| crystal | symmetry | method | remark | result |
|---|---|---|---|---|
| CoNiSe4 | #10 | r²SCAN+rVV10 | - | reflectivity for light of wavelength 450 nm 52 %; reflectivity for light of wavelength 550 nm 56 %; reflectivity for light of wavelength 633 nm 55 %; reflectivity for light of wavelength 650 nm 55 % |
| PdTe(10-10)/AlInAs2(112) [zincblende (110)] junction | - | r²SCAN+rVV10 | this method failed a lab check: work of separation | separation work 1.01 J/m^2 |